Computed values

PdNiAuIn2 [P3m1] was studied in DFT-r2SCAN, where its formation energy from the elements equals -0.3 eV/atom.

Rb2CrF5 [Pnma] was studied in r2SCAN+U, where its root-mean-square displacement of rubidium atoms along a at 298 K equals 0.132 Å, its root-mean-square displacement of rubidium atoms along b at 298 K equals 0.118 Å, its rms displacement of Rb along c at 298 K equals 0.130 Å, its root-mean-square displacement of chromium atoms along a at 298 K equals 0.090 Å, its root-mean-square displacement of chromium atoms along b at 298 K equals 0.083 Å and its rms displacement of Cr along c at 298 K equals 0.090 Å.